Compound	Symmetry	Method	E above hull [meV/atom]	Cohesive energy E$_{c}$ [eV per atom]	N(E$_{F}$) [per eV per atom]	Band-structure Sommerfeld coefficient γ$_{band}$ [mJ/(mol K²)]	D$_{calc}$ [g/cc]
Li$_{3}$MnPdO$_{6}$	C2	r2SCAN	113	4.23	0.34	8.7	4.44